Calculated properties

crystal  space group  functional  result
PdCu6Ga  P-6m2  DFT (r2SCAN)  Vzz(Ga) 0.37 ×10²¹ V/m²; (Vxx − Vyy)/Vzz at the Ga site 0.00; Ga NQCC (absolute value) 1.52 MHz; highest ν_NQR(Ga) 0.759 MHz
CrCoP2  P2_1/m  DFT (r2SCAN)  Vzz(Cr) -2.28 ×10²¹ V/m²; (Vxx − Vyy)/Vzz at the Cr site 0.18; Cr NQCC (absolute value) 8.28 MHz; highest ν_NQR(Cr) 4.16 MHz; Vzz(Co) 1.17 ×10²¹ V/m²; (Vxx − Vyy)/Vzz at the Co site 0.15
Ba2Eu2BiSbO  I4mm  r2SCAN+rVV10  Vzz(O) 2.20 ×10²¹ V/m²; (Vxx − Vyy)/Vzz at the O site 0.00; O NQCC (absolute value) 1.36 MHz; highest ν_NQR(O) 0.408 MHz
Y3RuB7  Cmcm  DFT (r2SCAN)  Vzz(Ru) -1.54 ×10²¹ V/m²; (Vxx − Vyy)/Vzz at the Ru site 0.26; Ru NQCC (absolute value) 17.1 MHz; highest ν_NQR(Ru) 5.07 MHz
Sc3Zr3MnBi2  P-62m  DFT (r2SCAN)  Vzz(Bi) 6.32 ×10²¹ V/m²; (Vxx − Vyy)/Vzz at the Bi site 0.36; Bi NQCC (absolute value) 64.5 MHz; highest ν_NQR(Bi) 10.6 MHz
LiInZrS4  Imma  DFT (r2SCAN)  Vzz(Li) 0.015 ×10²¹ V/m²; (Vxx − Vyy)/Vzz at the Li site 0.61; Li NQCC (absolute value) 0.015 MHz; highest ν_NQR(Li) 0.008 MHz; Vzz(In) 8.73 ×10²¹ V/m²; (Vxx − Vyy)/Vzz at the In site 0.26
ordered Hf0.5Ti0.5Au2  P4/mmm  DFT (r2SCAN)  Vzz(Hf) -4.50 ×10²¹ V/m²; (Vxx − Vyy)/Vzz at the Hf site 0.00; Hf NQCC (absolute value) 367 MHz; highest ν_NQR(Hf) 78.6 MHz; Vzz(Ti) 1.17 ×10²¹ V/m²; (Vxx − Vyy)/Vzz at the Ti site 0.00
La3In2Al  P-3m1  DFT (r2SCAN)  Vzz(Al) 0.02 ×10²¹ V/m²
RbCoNpS3  P2_1/m  r2SCAN+rVV10  Vzz(Rb) -2.85 ×10²¹ V/m²; (Vxx − Vyy)/Vzz at the Rb site 0.67; Rb NQCC (absolute value) 9.21 MHz; highest ν_NQR(Rb) 4.94 MHz; Vzz(Co) 3.01 ×10²¹ V/m²; (Vxx − Vyy)/Vzz at the Co site 0.26
CaYbAsCl  R3m  r2SCAN+rVV10  Vzz(Ca) 1.64 ×10²¹ V/m²; (Vxx − Vyy)/Vzz at the Ca site 0.00; Ca NQCC (absolute value) 1.61 MHz; highest ν_NQR(Ca) 0.346 MHz; Vzz(As) 4.55 ×10²¹ V/m²; (Vxx − Vyy)/Vzz at the As site 0.00
C12H17AlK4O18  P-1  r2SCAN+rVV10  Vzz(Al) -3.03 ×10²¹ V/m²; (Vxx − Vyy)/Vzz at the Al site 0.37; Al NQCC (absolute value) 10.7 MHz; highest ν_NQR(Al) 3.14 MHz
Rh3Zn2Si2  R-3m  DFT (r2SCAN)  Vzz(Zn) -3.30 ×10²¹ V/m²; (Vxx − Vyy)/Vzz at the Zn site 0.00; Zn NQCC (absolute value) 9.73 MHz; highest ν_NQR(Zn) 2.92 MHz; Vzz(Si) 4.17 ×10²¹ V/m²; (Vxx − Vyy)/Vzz at the Si site 0.00